[r2SCAN with HSE06's shift] amorphous (Al2O3)0.727(B2O3)0.091(SiO2)0.182 (remark: a learned potential made the glass): calculated Tauc gap = 5.859 eV, refractive index at a wavelength of 633 nm = 1.632
[r2SCAN+U+rVV10] KHg2MnCl8 (space group P-1): average volume per atom = 25 Å³/atom
[r2SCAN+rVV10] Ir3Si4(100) [Pnma] on a ScGe(010) [Cmcm] substrate: work per unit area to separate the interface into two free surfaces = 2.58 J m-2, shortest nearest-neighbor distance across the interface = 2.42 Å, work function of Ir3Si4 minus that of ScGe = 1.95 eV
[rVV10] Pt3TeS3Se2 (space group P3m1) (remark: without LO-TO splitting): highest phonon wavenumber at q = 0 (without LO–TO splitting) = 283 cm^-1
[DFT-r2SCAN] InSiO3 (10-10) surface (space group P-31m), outermost layer 2 O, subsurface Si: unoccupied surface-state depth (E_c − E_ss) = 0.43 eV, direction-averaged surface stress (tensile positive) = 1.7 N/m
[DFT-r2SCAN] La2GaSi3 (space group Imm2): reflectance at 450 nm = 46 %, reflectance at 550 nm = 49 %, reflectance at 633 nm = 52 %, reflectance at 650 nm = 52 %
[DFT-r2SCAN] Ba2Pt4In3Ge (space group P-4m2): unscreened intraband plasma energy = 3.85 eV, minimum unscreened plasma energy over polarizations = 2.38 eV, lowest volume plasmon energy E_p = 10.75 eV, −Re(ε)/Im(ε) at a wavelength of 633 nm = 0.68, solar absorptivity of the opaque material = 37 %, luminous transmittance of a 10 nm thick film = 37 %
[r2SCAN+rVV10] platinum nickel silicide PtNiSi (space group P4/nmm): average volume per atom = 13 Å³/atom
[DFT-HSE06] amorphous GeO2, Mn on Ge's site (remark: this method missed its lab check; a learned potential made the glass): SD of vertical charge transition level from E_VBM across defect sites (q: +1 → 0) = 0.70 eV, SD of vertical charge transition level from E_VBM across defect sites (q: 0 → +1) = 0.17 eV, SD of vertical charge transition level from E_VBM across defect sites (q: 0 → -1) = 0.24 eV, SD of vertical charge transition level from E_VBM across defect sites (q: -1 → 0) = 0.27 eV, SD of vertical charge transition level from E_VBM across defect sites (q: -2 → -1) = 0.42 eV
[r2SCAN+U] strontium iron tin oxide Sr3Fe2SnO9 (space group P-3m1): CIE 1976 lightness = 44, a* = 12, b* = -15, chroma in the CIE L*a*b* colour space = 19
[DFT-r2SCAN] hafnium nickel phosphide Hf4Ni3P8 (space group P-4m2), (001)-oriented surface, without spin polarization: specific surface energy = 1.3 J m-2
[DD-r2SCANH with spin-orbit coupling] Zr(TeO3)2 (space group Pa-3): calculated energy gap = 5.7 eV
[r2SCAN+U] Ti2O2(PO4) (space group C2/m): net spin moment = 0.0 μB/atom
[r2SCAN+U shifted to the HSE06 gap] VSiO3 (space group C2/c): direct absorption onset at α = 1 μm⁻¹ = 4.14 eV, calculated absorption edge offset above E_g = 0.71 eV, direct absorption onset at α = 10 μm⁻¹ = 5.25 eV, direct absorption coefficient at 589 nm = 0.00 per μm, ideal solar cell efficiency for a 0.5 μm thick absorber with direct absorption only = 0.1 %
[DFT-r2SCAN] Mn2Ni2SbAs (space group F-43m): net spin moment = 1.3 μB/atom
[r2SCAN+rVV10] rubidium potassium cadmium antimonide Rb2K2CdSb2 (space group R-3m): basal-plane hole effective mass = 2.4 m_e, hole effective mass along the c axis = 6.5 m_e
[DFT-r2SCAN] Y4Cu2ZnAl intermetallic (space group R-3m): Al 3p orbital occupancy per atom = 2.6, occupied Al 3p band center relative to the Fermi level = -1.82 eV
[DFT-r2SCAN] WPd6Ga intermetallic (space group P4/mmm): average tungsten spin moment with its induced spin polarisation included = 0.67 μ_B
[r2SCAN+rVV10] Ba3Sr3Bi2N2 (space group P63/mmc), at 300 K: upper cut-off frequency enclosing 50% of the integrated spectral thermal conductivity κ(ω) = 41 cm^-1, upper cut-off frequency enclosing 90% of the integrated spectral thermal conductivity κ(ω) = 240 cm^-1
[DFT-r2SCAN] Sc3HfZr2 intermetallic (space group Pmmn): formation energy = 0.1 eV atom⁻¹
[r2SCAN + spin-orbit coupling] Cu2CdGeSe2S2 (space group C2) (remark: The undoped crystal's own electrons and holes change the coefficient by 10 μV/K or more up to 10¹⁸ per cm³ at 600 K and up to 10¹⁹ at 900 K, and the second set's often at heavier doping and lower temperature too. Those values, of which some even have their sign reversed, hang on the gap, and on giving electrons and holes the same relaxation time. r2SCAN usually makes a gap too narrow. HSE06 gives these bands a gap of 1.18 eV): intrinsic Seebeck coefficient along the least conductive principal axis at room temperature = -599 μV K⁻¹, intrinsic Seebeck coefficient along the least conductive principal axis at 600 K = -261 μV K⁻¹, intrinsic Seebeck coefficient along the least conductive principal axis at 900 K = -162 μV K⁻¹
[DFT-r2SCAN] Sr2Fe2As2N (space group C2/m): bulk modulus K = 79 GPa
[DFT-r2SCAN] strontium chromium oxide Sr3Cr2O8 (space group R-3m), (0001)-oriented surface, outermost layer Sr, subsurface 3 O: m_loc of the uppermost Cr sites = 0.65 μ_B
[DFT-r2SCAN] Y3VPd12 intermetallic (space group P4/mmm): largest sphere-integrated spin magnetic moment = 1.72 μ_B
[DFT-r2SCAN] scandium titanium nitride Sc2Ti3N6 (space group C2/m): formation energy = -1.8 eV atom⁻¹
[HSE06 + spin-orbit coupling] In3GaP4 (space group P-43m): undoped Seebeck coefficient at 900 K in the density-of-states scattering model = -834 μV K⁻¹
[DFT-r2SCAN] ThRhAl intermetallic (space group P-62m): size of the Al NMR quadrupolar coupling C_Q = 5.82 MHz, highest-frequency Al NQR line = 1.62 MHz
[DFT-PBEsol] Y2Cu3RhB4C2 (space group C222): average volume per atom = 11 Å³/atom
[r2SCAN+rVV10] amorphous C67H33 (2.654 g/cc) (remark: a learned potential made the glass): tensile modulus = 486.520 GPa, CN_avg = 3.762, average nearest-neighbor bond length = 1.511 Å, formation energy = 0.326 eV atom⁻¹, calculated pressure = 23.046 GPa
[r2SCAN+rVV10] Cs2SeSO5 (space group P1): formation energy = -1.5 eV atom⁻¹
[DFT-r2SCAN] amorphous Hf50Ti30Y20 oxide (remark: a learned potential made the glass): static dielectric constant ε_0 = 20.3
[MACE-MPA-0+D3(BJ) (machine-learned potential)] Er2CCl2 (space group P-3m1): c44 = 8.40 GPa, ν_VRH = 0.226